Simulation summary

crystal, symmetry, functional, long-wavelength index of refraction, ε_∞, refractive index at a wavelength of 589 nm, long-wavelength birefringence, Δn at 589 nm, direct absorption onset at α = 1 μm⁻¹ [eV]
aluminum monotelluride, #12, r2SCAN+rVV10 shifted to the HSE06 gap, 2.61, 6.82, 2.88, 0.122, 0.209, 2.31